Computed values

## defect chalcopyrite cadmium gallium telluride
an optimally tuned hybrid (PBE-based) results
tuned fraction of short-range exact exchange: 29.6 %
⟨r²⟩ − ⟨r⟩² of the Wannier function used for tuning: 3.69 Å²

## TaRh2 (No. 65)
HSE12 results
mean density of states in a window of roughly ±0.2 eV centred on E_F: 0.275 states/eV per atom

## Ti2Co3CuGa2 (No. 129)
DFT (PBEsol) results
compression modulus: 185 GPa

## Mg3WN4 (No. 31)
r2SCAN meta-GGA results
depth of the electron polaron state below the conduction band minimum: 1.06 eV
self-trapping energy E_ST for electrons: 0.37 eV
E_ST (electron localised on a metal or metalloid): 0.37 eV

## (103) MnFeGa surface (No. 129)
r2SCAN meta-GGA results
workfunction: 4.45 eV

## In2GeS (No. 122)
DFT (PBEsol) results
min. optical phonon freq. at Γ (imag. as negative): 47.11 1/cm

## pirquitasite (silver zinc tin sulfide) (No. 82)
r2SCAN meta-GGA results
NLO coefficient d_powder: 22.9 pm/V
largest second-harmonic generation d coefficient for all-parallel polarisations: 31.3 pm/V
nonlinear optical Miller delta δ_M: 0.120 pm/V

## V2TaNbO8 (Cmm2), no spin
r²SCAN+rVV10 results
remark: doubtful: it includes the strain energy of another functional's geometry
energy relative to the ferromagnetically initialized configuration: 798.2 meV per V atom

## Li2ZrBr6 (No. 162)
HSE06 hybrid DFT results
calculated energy band gap: 3.80 eV

## Li2(BH4)(NH2) (No. 148)
r2SCAN meta-GGA results
E_f: -0.46 eV/atom

## Bi3TaO7 (No. 2), substitutional tin on the bismuth site, Wyckoff site 2i, x = 0.27, y = 0.54, z = 0.87
r²SCAN with HSE06 band edges results
zero-phonon line energy E_ZPL for capture of an electron by the defect with charge 0: 2.61 eV
lattice relaxation energy for electron capture by the 0 charge state: 1.16 eV
⟨ħω⟩ (e⁻ capture, initial q = 0): 48 meV
lower-bound Huang-Rhys factor for capture of an electron by the defect with charge 0: 24.4
configuration-coordinate crossing-point barrier for electron capture by the 0 charge state: 0.45 eV
peak emission energy E_em for electron capture at charge 0 (if radiative): 1.45 eV

## SrLaAl4 (No. 216)
r2SCAN meta-GGA results
reflection dip wavelength λ_dip: 610 nm
reflectance at the dip: 59 %

## 6H-perovskite Ba3BiRu2O9, neutral oxygen vacancy defect, in the oxygen-rich limit
r2SCAN meta-GGA results
formation enthalpy: 3.35 eV

## Sc2NiIr5B2 (No. 127)
r2SCAN meta-GGA results
N(E_F) with SOC: 0.30 per eV per atom
E_coh with spin-orbit coupling: 6.43 eV/atom

## Ba2Pd6GeB (R-3m)
r2SCAN meta-GGA results
magnitude of the Pd quadrupole coupling constant: 110 MHz
highest NQR transition frequency for Pd: 32.5 MHz
electric field gradient V_zz at Ge: -11.9 ×10²¹ V/m²
asymmetry parameter of the electric field gradient at Ge: 0.00
magnitude of the Ge quadrupole coupling constant: 56.6 MHz
highest NQR transition frequency for Ge: 9.43 MHz

## SrCu10O6 (No. 5)
r²SCAN+U results
compression modulus: 70 GPa